Simulation summary

- Mg$_3$RhGa (#59): r²SCAN E$_{hull}$ 84 meV/atom, crystal binding energy relative to isolated atoms 3.03 eV/atom, N(E$_F$) 0.47 per eV per atom, bare electronic specific heat coefficient γ 5.50 mJ/(mol K²), calculated density 4.46 g/cm^3
- Y2Ir4GeSi3 (P-4m2): r²SCAN E$_{hull}$ 21 meV/atom, crystal binding energy relative to isolated atoms 6.53 eV/atom, N(E$_F$) 0.42 per eV per atom, bare electronic specific heat coefficient γ 9.8 mJ/(mol K²), calculated density 10.89 g/cm^3, formation energy with SOC -1.061 eV/atom